At the r2SCAN+rVV10 level, PrPt₂B₂C [I4/mmm, no. 139] shows a unit-cell volume of 159.1 Å³ and a number of formula units Z of 2.

At the DFT (PBEsol) level, Sc₃Au₂Zn₃ [P6̄2m, no. 189] shows a unit cell volume (Z = 1) of 147.1 Å³.

At the DFT (r2SCAN) level, TmNi4B [P6/mmm] shows a cell volume V (12 atoms) of 142.4 Å³ and a volume per atom of 11.87 Å³.

According to DFT (r2SCAN), Zn₂SnSiP₄ [I4̄, no. 82] has a unit-cell volume of 331.2 Å³ and a number of formula units Z of 2.

According to DFT (r2SCAN), Ta5C3N3 [C2/m] has a volume of the conventional unit cell (Z = 4) of 505.1 Å³.

According to DFT (PBE), VTaO₄ [P4̄m2, no. 115] has a unit cell volume (6 atoms) of 61.31 Å³.

At the revPBE+D3(BJ) level, CuBiSe₂ [R3̄m, no. 166] shows a volume of the unit cell (hexagonal axes) of 256.1 Å³, a number of atoms in the cell of 12 and a volume per atom of 21.34 Å³.

At the SevenNet-l3i5 (machine-learned potential) level, AgCu₂SbS₄ [I4̄2m, no. 121] shows a conventional cell volume (Z = 2) of 342.9 Å³.